Calculated properties

FeOF in P4$_{2}$/m | r2SCAN+U | vibrational entropy at 50 K: 2.1 J/(mol K) | vibrational entropy at 100 K: 11.4 J/(mol K) | vibrational entropy at 200 K: 36.0 J/(mol K) | vibrational entropy at 298 K: 57.6 J/(mol K) | vibrational entropy at 600 K: 103.5 J/(mol K) | vibrational entropy at 1000 K: 140.1 J/(mol K)
Ca$_{2}$MnN$_{3}$ in P-1 | r2SCAN | vibrational entropy at 50 K: 5.4 J/(mol K) | vibrational entropy at 100 K: 26.4 J/(mol K) | vibrational entropy at 200 K: 76.2 J/(mol K) | vibrational entropy at 298 K: 118.2 J/(mol K) | vibrational entropy at 600 K: 207.6 J/(mol K) | vibrational entropy at 1000 K: 280.8 J/(mol K)
CoMnCrO$_{4}$ in P4$_{1}$22 | r2SCAN+U | vibrational entropy at 50 K: 3.5 J/(mol K) | vibrational entropy at 100 K: 20.3 J/(mol K) | vibrational entropy at 200 K: 68.6 J/(mol K) | vibrational entropy at 298 K: 114.1 J/(mol K) | vibrational entropy at 600 K: 218.4 J/(mol K) | vibrational entropy at 1000 K: 303.1 J/(mol K)
In2SiSeS2 in P-1 | r2SCAN+rVV10 | vibrational entropy at 50 K: 57.6 J/(mol K) | vibrational entropy at 100 K: 115.2 J/(mol K) | vibrational entropy at 200 K: 192.6 J/(mol K) | vibrational entropy at 298 K: 244.8 J/(mol K) | vibrational entropy at 600 K: 343.8 J/(mol K) | vibrational entropy at 1000 K: 418.8 J/(mol K)
BaLaCuO$_{2}$(BO$_{3}$) in P4bm | r2SCAN | vibrational entropy at 50 K: 16.2 J/(mol K) | vibrational entropy at 100 K: 58.5 J/(mol K) | vibrational entropy at 200 K: 138.6 J/(mol K) | vibrational entropy at 298 K: 201.6 J/(mol K) | vibrational entropy at 600 K: 333.9 J/(mol K) | vibrational entropy at 1000 K: 441.9 J/(mol K)
CaMnSi$_{2}$O$_{6}$ in C2/c | r2SCAN+U | vibrational entropy at 50 K: 7 J/(mol K) | vibrational entropy at 100 K: 34 J/(mol K) | vibrational entropy at 200 K: 102 J/(mol K) | vibrational entropy at 298 K: 162 J/(mol K) | vibrational entropy at 600 K: 301 J/(mol K) | vibrational entropy at 1000 K: 418 J/(mol K)
AgGaS2 in Pna21 | r2SCAN | vibrational entropy at 50 K: 23.2 J/(mol K) | vibrational entropy at 100 K: 53.6 J/(mol K) | vibrational entropy at 200 K: 102.0 J/(mol K) | vibrational entropy at 298 K: 136.8 J/(mol K) | vibrational entropy at 600 K: 203.2 J/(mol K) | vibrational entropy at 1000 K: 253.2 J/(mol K); vs experiment: AgGaS2 (I-42d): standard entropy 145.1 J/(mol K) (298 K, EMF)
La2MgRhO6 in P21/c | r2SCAN | vibrational entropy at 50 K: 14 J/(mol K) | vibrational entropy at 100 K: 54 J/(mol K) | vibrational entropy at 200 K: 139 J/(mol K) | vibrational entropy at 298 K: 212 J/(mol K) | vibrational entropy at 600 K: 366 J/(mol K) | vibrational entropy at 1000 K: 489 J/(mol K)
NaC$_{2}$O$_{2}$ in P2$_{1}$/c | r2SCAN | vibrational entropy at 50 K: 7.0 J/(mol K) | vibrational entropy at 100 K: 25.5 J/(mol K) | vibrational entropy at 200 K: 61.0 J/(mol K) | vibrational entropy at 298 K: 89.0 J/(mol K) | vibrational entropy at 600 K: 151.0 J/(mol K) | vibrational entropy at 1000 K: 206.5 J/(mol K)
FeSn$_{2}$(BO$_{3}$)$_{2}$ in C2/m | r2SCAN+U+rVV10 | vibrational entropy at 50 K: 25 J/(mol K) | vibrational entropy at 100 K: 69 J/(mol K) | vibrational entropy at 200 K: 154 J/(mol K) | vibrational entropy at 298 K: 222 J/(mol K) | vibrational entropy at 600 K: 373 J/(mol K) | vibrational entropy at 1000 K: 500 J/(mol K)
In$_{2}$(N$_{2}$H$_{6}$)F$_{8}$·2H$_{2}$O in P-1 | r2SCAN+rVV10 | vibrational entropy at 50 K: 34 J/(mol K) | vibrational entropy at 100 K: 106 J/(mol K) | vibrational entropy at 200 K: 250 J/(mol K) | vibrational entropy at 298 K: 367 J/(mol K) | vibrational entropy at 600 K: 629 J/(mol K) | vibrational entropy at 1000 K: 864 J/(mol K)
Zr$_{2}$Ni$_{2}$InBi in I-42d | r2SCAN | vibrational entropy at 50 K: 17.4 J/(mol K) | vibrational entropy at 100 K: 64.8 J/(mol K) | vibrational entropy at 200 K: 145.8 J/(mol K) | vibrational entropy at 298 K: 201.0 J/(mol K) | vibrational entropy at 600 K: 302.4 J/(mol K) | vibrational entropy at 1000 K: 378.0 J/(mol K)